First-principles data

DFT-r2SCAN gives SrNi3Ir2 (space group Cmcm, orthorhombic) a mean Bader charge on strontium atoms of 1.41 e, a mean Bader charge on nickel atoms of 0.01 e and a mean Bader charge on iridium atoms of -0.71 e.
r2SCAN+rVV10 gives HfTeS4 (space group C2/m, monoclinic) a mean Bader charge on hafnium atoms of 2.23 e, a mean Bader charge on tellurium atoms of 1.31 e and a mean Bader charge on sulfur atoms of -0.88 e.
DFT-r2SCAN predicts that GdAuAl4Ge2 (space group R-3m, rhombohedral) has a mean Bader charge on gadolinium atoms of 1.55 e, a mean Bader charge on gold atoms of -4.11 e, a mean Bader charge on aluminum atoms of 1.84 e and a mean Bader charge on germanium atoms of -2.41 e.
DFT-r2SCAN predicts that YZrTi (space group Pmmn, orthorhombic) has a mean Bader charge on yttrium atoms of 0.91 e, a mean Bader charge on zirconium atoms of -1.17 e and a mean Bader charge on titanium atoms of 0.26 e.
DFT-r2SCAN predicts that Mg4IrAu2 (space group R-3m, rhombohedral) has a mean Bader charge on magnesium atoms of 1.58 e, a mean Bader charge on iridium atoms of -1.98 e and a mean Bader charge on gold atoms of -2.17 e.
r2SCAN+rVV10 gives potassium hexaiodoplatinate (space group P4/mnc, tetragonal) a mean Bader charge on potassium atoms of 0.85 e, a mean Bader charge on platinum atoms of 0.13 e and a mean Bader charge on iodine atoms of -0.31 e.
r2SCAN+rVV10 gives CsErS2 (space group R-3m, rhombohedral) a mean Bader charge on cesium atoms of 0.78 e, a mean Bader charge on erbium atoms of 1.98 e and a mean Bader charge on sulfur atoms of -1.38 e.
DFT-r2SCAN gives NiPt8 (space group I4/mmm) a mean Bader charge on nickel atoms of 0.56 e and a mean Bader charge on platinum atoms of -0.07 e.
DFT-r2SCAN gives Ba2AuZnSn2 (space group P-6m2, hexagonal) a mean Bader charge on barium atoms of 1.31 e, a mean Bader charge on gold atoms of -1.04 e, a mean Bader charge on zinc atoms of -0.23 e and a mean Bader charge on tin atoms of -0.68 e.
DFT-r2SCAN predicts that Sc2NiAg (space group P4/mmm, tetragonal) has a mean Bader charge on scandium atoms of 1.50 e, a mean Bader charge on nickel atoms of -1.70 e and a mean Bader charge on silver atoms of -1.29 e.
r2SCAN+U gives Ba2CoMnAl2F14 (space group C2/c, monoclinic) a mean Bader charge on barium atoms of 1.77 e, a mean Bader charge on cobalt atoms of 1.57 e, a mean Bader charge on manganese atoms of 1.68 e, a mean Bader charge on aluminum atoms of 2.63 e and a mean Bader charge on fluorine atoms of -0.86 e.
DFT-r2SCAN gives Nb6InGa (space group R-3) a mean Bader charge on niobium atoms of 0.27 e, a mean Bader charge on indium atoms of -0.83 e and a mean Bader charge on gallium atoms of -0.82 e.
DFT-r2SCAN gives Ba2Au3Bi (space group Fmmm, orthorhombic) a mean Bader charge on barium atoms of 1.38 e, a mean Bader charge on gold atoms of -0.72 e and a mean Bader charge on bismuth atoms of -0.59 e.
r2SCAN+U gives Li7PuO6 (space group R3, rhombohedral) a mean Bader charge on lithium atoms of 0.88 e, a mean Bader charge on plutonium atoms of 2.51 e and a mean Bader charge on oxygen atoms of -1.45 e.
DFT-r2SCAN gives LaAu3Ga2 (space group C2/m, monoclinic) a mean Bader charge on lanthanum atoms of 1.68 e, a mean Bader charge on gold atoms of -0.81 e and a mean Bader charge on gallium atoms of 0.38 e.
DFT-r2SCAN gives La2Co4GeSi3 (space group P4mm, tetragonal) a mean Bader charge on lanthanum atoms of 1.53 e, a mean Bader charge on cobalt atoms of -0.45 e, a mean Bader charge on germanium atoms of -0.54 e and a mean Bader charge on silicon atoms of -0.24 e.